Computed values

F-43m TiPtGe(110) on Pm-3m BaSnO3(110); r2SCAN+rVV10 with HSE06 band edges; ΔEv (TiPtGe relative to BaSnO₃): 2.81 eV; ΔEc (TiPtGe relative to BaSnO₃): 1.73 eV
Hf3ZrCo4 (R-3m); r2SCAN; fractional change in magnetic moment per fractional change in volume: 1.61; bulk modulus under hydrostatic loading: 146 GPa
MgHg3S4 (P-43m), (110) surface, ending in half a plane of Hg2S2 over MgHgS2, from the bulk band edges; r2SCAN+rVV10; E_vac − E_VBM: 7.11 eV
potassium tetrafluoroargentate (KAgF₄) (I4/mcm, No. 140); r2SCAN; strongest IR peak position: 583 1/cm; intensity of the strongest infrared line: 305 km/mol; combined IR intensity of all vibrational modes: 821 km/mol; max. polar LO freq.: 630 1/cm
Cs2PtBr2Cl2 (Pmm2); r2SCAN with spin–orbit coupling; VB spin splitting: 0.00 meV; valence-band spin-splitting constant: 0.06 eV Å; conduction-band spin splitting: 0.00 meV
Ag6 Se8 Ta1 V1 (P-4m2, No. 115); HSE06; calculated SOC-corrected band gap: 1.64 eV
SrP(10-10) [P-62m] with a LaPd₃(110) [Pm-3m] overlayer; r2SCAN+rVV10 with HSE06 band edges (remark: this method failed a lab check: a barrier's change between two metals on one substrate); electron injection barrier: 0.668 eV; hole injection barrier: 0.468 eV
KTlSiTe2Se (C2/m); r2SCAN+rVV10; K 3p orbital occupancy per atom: 6.0; occupied K 3p band center relative to the valence band maximum: -13.86 eV; Tl 6s orbital occupancy per atom: 1.9; occupied Tl 6s band center relative to the valence band maximum: -4.60 eV; Tl 6p orbital occupancy per atom: 1.1; Si 3p orbital occupancy per atom: 2.4